DFT results

formula	symmetry	theory	result
AgLaSrZn	Pm	MS-B86bl	calculated bandgap energy 0.00 eV
BiC2La6Sb	Fm-3m	r2SCAN meta-GGA	near-Fermi-level density of states (DOS, window half-width ≈ 0.2 eV) 0.715 states/eV per atom; Hill shear modulus 40.30 GPa; VRH Young's modulus 100.4 GPa; elastic modulus C11 134.5 GPa; elastic modulus C12 31.57 GPa; elastic modulus C44 34.20 GPa
Al2CdS3Se	P1	HSE06 hybrid DFT	calculated smallest valence-to-conduction band separation at the same k-point 3.68 eV; calculated electronic band gap E_g with SOC included 3.57 eV
Rh2SbTi	I4/mmm	r2SCAN meta-GGA	volume-normalized absorption cross section of a small nanosphere in water (400–700 nm) 9.2 μm²/μm³; volume-normalized absorption cross section of a small nanosphere in water (700–1350 nm) 4.2 μm²/μm³